First-principles data

## (02$\bar{2}$1) Cu3 S1 Se3 V1 surface (R3m)
DFT (r2SCAN) results
remark: may be polar
surface energy γ: 0.62 J/m²

## beta-selenium(IV) oxide
hybrid DFT (HSE06) results
computed smallest direct band-gap energy E$_g$,dir: 5.45 eV

## Ir1 Pt1 Rh1 Zr1 (Pmmm)
DFT (r2SCAN) results
L* (CIELAB colour): 76
CIE 1976 a* coordinate: 0.00
CIELAB yellow-blue coordinate b*: -8
CIELAB chroma C*: 8

## P1 Sb2 Se1 Y4 (P2/m)
r2SCAN+rVV10 results
Drude plasma energy ħΩ_p: 3.66 eV
√⟨v_F²⟩: 7.56 ×10⁵ m/s
figure of merit ρ$_{0λ}$: 27.9 ×10⁻¹⁶ Ω m²
ω$_p$,min: 3.60 eV
largest intraband plasma frequency: 3.72 eV
resistivity–mean free path product along the best axis: 27.4 ×10⁻¹⁶ Ω m²

## cubic sodium tetraselenophosphate
DFT (r2SCAN) results
frequency ω of the strongest infrared-active mode: 411 1/cm
absolute infrared intensity of the most intense band: 730 km/mol
total infrared absorption intensity: 1504 km/mol
highest polar longitudinal optical phonon frequency: 429 1/cm

## Sb4S3Se2Te (P3m1), +1.5% uniaxial strain along [1-100], other dimensions held
HSE06+D3 results
⟨d$_{NN}$⟩: 2.764 Å
min. S–1NN distance: 2.631 Å
largest S–ligand distance in the first coordination shell: 2.927 Å

## Br6 Ca2 Na1 Tl1 (R3)
r2SCAN+rVV10 shifted to the HSE06 gap results
ordinary-ray index of refraction at a wavelength of 589 nm: 1.88
refractive index n$_c$ at 589 nm: 1.85

## Bi1 O3 Sc1 (Cc), ε$_{biax}$ = -1.5% in the (100) plane
DFT-PBEsol results
lowest optical-branch frequency at the BZ center (negative for an imaginary mode): 20.42 1/cm
average ε$_∞$: 6.101
long-wavelength index of refraction (isotropic average): 2.470